Simulation summary

| formula | method | unit cell volume (2 atoms) [Å³] |
|---|---|---|
| B2 Mo<sub>0.5</sub>W<sub>0.5</sub> | PET-OMAD-S (machine-learned potential) | 31.00 |